Calculated properties

LDA predicts that ScCdS₂Cl in P2/m, #10 has a unit cell volume (5 atoms) of 106.0 Å³ and a volume per atom of 21.21 Å³.

r²SCAN+rVV10 predicts that Zr3GeP in Cmcm has a unit cell volume (20 atoms) of 398.6 Å³ and a volume per atom of 19.93 Å³.